Computed values

compound  symmetry  case  functional  remark  result
Au5 Cs6 I1  C2/m  -  DFT (r2SCAN)  -  calculated least direct gap with spin-orbit coupling 2.78 eV
B1 Co1  Cmcm  +2.25% [010]/[100] shear strain  DFT (PBEsol)  -  lowest optical phonon at the zone centre (negative if imaginary) 202.8 cm⁻¹
Ag3 Au2 In2 Ni1  C222  -  WC  doubtful: it includes the strain energy of another functional's geometry  formation energy -0.1 eV per atom
C₂₈H₁₈N₄O₈Zn₂  P-1  -  r2SCAN+rVV10  -  electron effective mass 5.10 electron masses
Cu8 Sc1 Si8 U3  I4mm  (001)-plane biaxial strain: +4.5%, cell clamped out of plane  hybrid DFT (HSE06)  -  magnetic moment 0.3 μB per atom
ScCsSe2  R-3m  -  DFT (r2SCAN)  -  bulk modulus 42 GPa
C2 Mn3  R-3c  -  DFT (r2SCAN)  -  magnetic moment 1.4 μB per atom
Nb1 Te4 W1  Cm  -  r2SCAN+rVV10  -  states at the Fermi level per eV per atom of its element (Nb 4d) 0.62; states at the Fermi level per eV per atom of its element (W 5d) 0.57; states at the Fermi level per eV per atom of its element (Te 5s) 0.012; states at the Fermi level per eV per atom of its element (Te 5p) 0.25
Cu3 F5 O1  P-1  -  DFT (r2SCAN)  -  plasma frequency 0.52 eV; rms Fermi velocity 0.99 ×10⁵ m/s; resistivity times mean free path 227 ×10⁻¹⁶ Ω m²; lowest plasma frequency 0.21 eV; highest plasma frequency 0.73 eV; resistivity times mean free path along best axis 137 ×10⁻¹⁶ Ω m²
Td-WTe₂–single-layer α-In₂Se₃ (tetrahedral In down) interface  -  -  r2SCAN+rVV10  -  unrelaxed work of separation 0.228 J/m²; spacing 3.479 Å; work function of the contact 4.732 eV; change of vacuum level on adding the sheet 1.395 eV
B18 Ba2 Sr1  P4/mmm  -  DFT (r2SCAN)  -  formation energy -0.5 eV per atom
C1 N1 Y3  P3m1  -  DFT (r2SCAN)  -  volume 20 Å³ per atom
La2ScZnO  P4/mmm  -  DFT (r2SCAN)  -  states at the Fermi level per eV per atom of its element (La 5d) 1.08; states at the Fermi level per eV per atom of its element (La 4f) 0.13; states at the Fermi level per eV per atom of its element (Sc 3d) 1.20; states at the Fermi level per eV per atom of its element (Zn 3d) 0.017; states at the Fermi level per eV per atom of its element (O 2p) 0.023
hexagonal Sb₂Te  P-3m1  uniaxial strain ∥ [11-20]: -1.5%  rVV10  -  density of states within about 0.2 eV of the Fermi level 0.069 states/eV per atom; energy relative to the unstrained cell 1.218 meV/atom; uniaxial stress, positive in tension -0.704 GPa
Ni4 Pt4 V1  I4/mmm  -  DFT (r2SCAN)  -  shear modulus 104 GPa; Young's modulus 272 GPa; Poisson ratio 0.31; density 15.2 g/cm³; hydrostatic bulk modulus 242 GPa; universal anisotropy index 0.45
Ta2ReIr3Zn2  Pn-3m  no spin  DFT (r2SCAN)  -  volume 15 Å³ per atom
La1 O3 Y1  R-3  -  DFT (PBEsol)  -  volume 16 Å³ per atom
Cs2TlMnBr3Cl3  I4/mmm  -  r2SCAN+rVV10  -  density 4.50 g/cm³; energy above competing phases 45 meV/atom; cohesive energy 3.20 eV/atom
C₂H₃Cl₃  Pnma  -  r2SCAN+rVV10  -  electron density of states mass 2.5 m_e; effective density of conduction states at 300 K 1e+20 per cm³; distance to the next conduction band 0.01 eV; hole mass 3.5 m_e; hole density of states mass 6.0 m_e; effective density of valence states at 300 K 3.6e+20 per cm³
P63mc CdS(11-20) on Cmcm Al2TiO5(011)  -  -  r2SCAN+rVV10 with HSE06 band edges  -  valence offset (film less substrate) 1.91 eV; conduction offset (film less substrate) -0.618 eV
Co1 Rh5 Ta6  Immm  -  DFT (r2SCAN)  -  sizes of spin moments (with spin-orbit coupling, Co) 1.20 μB; net spin moment (with spin-orbit coupling) 0.48 μB per formula unit
interface between Mg₃Ir and amorphous SiO₂  -  -  r2SCAN with HSE06 band edges  a learned potential made the glass; doubtful  hole barrier 6.022 eV
Cl3 H6 O6 Rb3 Te1  R-3c  -  DFT (r2SCAN)  -  volume 17 Å³ per atom
Cu4 O5 W1  P4₂/mnm  -  DFT (r2SCAN)  -  magnetic moment 0.0 μB per atom
MgP2  P21/c  -  r2SCAN shifted to the HSE06 gap  -  calculated onset above band gap 0.13 eV; onset of direct absorption at 10 per μm 3.17 eV; direct absorption at 589 nm 2.1 per μm; efficiency of an ideal solar cell 0.5 μm thick by direct absorption 26.2 %
Ge1 Li2 O10 Si1 V2  Pm  -  DFT (r2SCAN)  -  volume 12 Å³ per atom
O6 Sb1 Sm1 Sr2  P2₁/c  N on the O site, lattice site 4e (0.27, 0.69, 0.04), growth environment where the defect forms most readily  r2SCAN with HSE06 band edges  -  formation energy with Fermi level at valence band top (charge +3) -0.17 eV; formation energy with Fermi level at valence band top (charge +2) 0.29 eV; formation energy with Fermi level at valence band top (charge +1) 1.68 eV; formation energy with Fermi level at valence band top (charge 0) 3.17 eV; formation energy with Fermi level at valence band top (charge -1) 5.64 eV
HgIn4Te3  P2/c  -  r2SCAN+rVV10  -  rms displacement at 298 K (Hg, a) 0.142 Å; rms displacement at 298 K (Hg, b) 0.150 Å; rms displacement at 298 K (Hg, c) 0.157 Å; rms displacement at 298 K (In, a) 0.148 Å; rms displacement at 298 K (In, b) 0.154 Å; rms displacement at 298 K (In, c) 0.150 Å
As1 Ga1  -  C on the Ga site  r2SCAN with HSE06 band edges  -  zero phonon line (hole capture at charge 0) 0.86 eV; relaxation energy (hole capture at charge 0) 0.13 eV; mean phonon energy (hole capture at charge 0) 25 meV; lower bound on the Huang Rhys factor (hole capture at charge 0) 5.3; classical barrier to nonradiative capture (hole capture at charge 0) 1.00 eV; emission peak if radiative (hole capture at charge 0) 0.73 eV
C3H5LiO2  P21/c  -  hybrid DFT (HSE06)  -  electronic permittivity 2.23; refractive index 1.49; birefringence 0.079; reflectance below the gap 0.039; electronic polarisability 6.76 Å³ per formula unit
Sr2Ir3Al9  Cmcm  -  DFT (r2SCAN)  -  states at Fermi level with spin-orbit coupling 0.28 per eV per atom
Al9 La1 Ni3  R32  -  DFT (r2SCAN)  -  unscreened plasma energy of free electrons 3.20 eV; least unscreened plasma energy over polarisations 3.09 eV; lowest plasmon 15.27 eV; sunlight absorbed by an opaque piece 47 %; daylight through a 10 nm film 15 %; width of hyperbolic range 0.00 eV